Simulation summary

## tetragonal W2TiO6 (space group P4_2/mnm)
r2SCAN results
unit cell volume (Z = 2): 195.7 Å³
volume per atom: 10.87 Å³

## tetragonal NaRbO (space group P4/nmm)
r2SCAN results
unit cell volume (Z = 2): 106.6 Å³

## cubic V2ZrO7 (space group Pa-3)
r2SCAN results
unit cell volume: 708.8 Å³
number of atoms in the cell: 40
volume per atom: 17.72 Å³

## hexagonal SnSe2 (space group P6_3/mmc)
r2SCAN+rVV10 results
unit cell volume (6 atoms): 149.7 Å³

## rhombohedral AlBiO3 (space group R3c)
PBEsol results
unit cell volume (hexagonal axes): 329.9 Å³
number of formula units Z: 6
volume per atom: 11.00 Å³

## ZrSiO4 (space group Ima2)
rigid-ion Morse (force field) results
unit cell volume: 647.7 Å³
number of formula units Z: 4

## KAgO2 (space group Pmmm)
HSE06 results
unit cell volume: 64.33 Å³
number of atoms in the cell: 4

## ZrW2O7 (space group Pc)
r2SCAN+rVV10 results
unit cell volume: 920.0 Å³
number of atoms in the cell: 80
volume per atom: 11.50 Å³

## monoclinic NiPS3 (space group C2/m)
MACE-MPA-0+D3(BJ) (machine-learned potential) results
unit cell volume (20 atoms): 361.2 Å³

## tetragonal AlSr3O4F (space group I4/mcm)
r2SCAN+rVV10 results
unit cell volume: 502.6 Å³
number of formula units Z: 4

## orthorhombic Al4PAs3 (space group Pmm2)
MACE-MPA-0+D3(BJ) (machine-learned potential) results
unit cell volume: 176.5 Å³
number of formula units Z: 1

## monoclinic InPb2AgS4 (space group C2/m)
r2SCAN+rVV10 results
unit cell volume: 366.2 Å³
number of formula units Z: 2
volume per atom: 22.89 Å³

## Pt (space group Fm-3m)
r2SCAN results
unit cell volume (4 atoms): 61.31 Å³

## Ti4NiBi2 (space group I4/mcm)
r2SCAN results
unit cell volume: 543.8 Å³
number of atoms in the cell: 28
volume per atom: 19.42 Å³

## monoclinic Al4PAs2Sb (space group Pm)
PET-MAD-S 1.6 (machine-learned potential) results
unit cell volume: 190.4 Å³
number of atoms in the cell: 8

## tetragonal ReLaBa2O6 (space group I4/m)
r2SCAN results
unit cell volume: 317.0 Å³
number of atoms in the cell: 20
volume per atom: 15.85 Å³

## tetragonal MnN (space group P-4m2)
r2SCAN results
unit cell volume: 57.18 Å³
number of formula units Z: 3

## marcasite-type RuSb2
PET-OMAD-S (machine-learned potential) results
unit cell volume: 126.0 Å³
number of atoms in the cell: 6

## tetragonal Mg5K3Cs3F16 (space group I4mm)
r2SCAN+rVV10 results
unit cell volume: 768.4 Å³
number of atoms in the cell: 54
volume per atom: 14.23 Å³

## orthorhombic MgCa2P2 (space group Pmmn)
r2SCAN results
unit cell volume: 233.2 Å³
number of atoms in the cell: 10

## TiP2O7 (space group Pa-3)
r2SCAN results
unit cell volume: 539.6 Å³
number of atoms in the cell: 40

## rhombohedral Al4InN5 (space group R3m)
MS0 results
unit cell volume (hexagonal axes): 341.7 Å³
number of atoms in the cell: 30

## tetragonal AlPbS2F (space group P4/mmm)
PET-MAD-S 1.6 (machine-learned potential) results
unit cell volume: 87.78 Å³
number of atoms in the cell: 5

## triclinic Ba3Ni6V2O24As4 (space group P1)
r2SCAN+U+rVV10 results
unit cell volume: 488.7 Å³
number of formula units Z: 1

## orthorhombic LaSe2 (space group Immm)
HSE06 results
unit cell volume (12 atoms): 355.6 Å³

## MgHfH4 (space group R3m)
r2SCAN results
unit cell volume (hexagonal axes, Z = 9): 463.3 Å³

## orthorhombic Al3PAs2 (space group Imm2)
revPBE results
unit cell volume: 276.1 Å³
number of formula units Z: 2

## monoclinic C12H9MnO3S (space group P2_1/m)
r2SCAN+rVV10 results
unit cell volume (Z = 2): 552.2 Å³

## monoclinic ScBiS3 (space group P2_1/m)
r2SCAN+rVV10 results
unit cell volume (10 atoms): 243.6 Å³

## monoclinic KSi2P3 (space group C2/c)
r2SCAN results
unit cell volume (96 atoms): 2170 Å³

## tetragonal Co2LuGe2 (space group I4/mmm)
r2SCAN results
unit cell volume: 150.2 Å³
number of formula units Z: 2
volume per atom: 15.02 Å³

## Zr3Cu5 (space group P21)
r2SCAN results
unit cell volume: 1261 Å³
number of atoms in the cell: 80